Computed values

At the r2SCAN level, B4PAsSb2 (Amm2) shows a ρ of 5.349 g/cc, a mean nearest-neighbour distance of 2.088 Å, a lattice constant a of 3.496 Å, a unit cell dimension b of 6.993 Å, a c-axis lattice parameter of 9.972 Å and an average nearest-neighbor distance at the 4-coordinate B site of 2.150 Å.